DFT results

| Compound | Symmetry | Functional | Result |
|---|---|---|---|
| monoclinic PuCa<sub>2</sub>Rb<sub>3</sub>O<sub>6</sub> | C2/m, monoclinic | r²SCAN | volume of the unit cell (24 atoms) 410.2 Å³; volume per atom 17.09 Å³ |
| K3Ce3GeSe8 | R-3m | r2SCAN+rVV10 | volume of the unit cell (hexagonal axes, Z = 3) 1401 Å³; volume per atom 31.13 Å³ |
| hexagonal Al<sub>3</sub>Hf<sub>4</sub> | P6/mmm, hexagonal | r²SCAN | volume of the unit cell 132.8 Å³; number of atoms in the cell 7 |
| orthorhombic CdMg<sub>2</sub>Te<sub>3</sub> | Cmc2<sub>1</sub>, orthorhombic | r2SCAN+rVV10 | volume of the unit cell 811.4 Å³; number of atoms in the cell 24 |
| CoPd3Ge2Si2 | Pm | LDA | volume of the unit cell (8 atoms) 112.6 Å³; volume per atom 14.08 Å³ |
| trigonal Y<sub>2</sub>C | P-3m1, trigonal | MACE-MPA-0 (machine-learned potential) | volume of the unit cell (3 atoms) 72.17 Å³; volume per atom 24.06 Å³ |
| RePd2Co | I4/mmm | LDA | volume of the unit cell (8 atoms) 103.7 Å³ |
| tetragonal Ga<sub>2</sub>AgHf<sub>3</sub> | P4/mmm, tetragonal | optPBE-vdW | volume of the unit cell (Z = 1) 113.0 Å³; volume per atom 18.83 Å³ |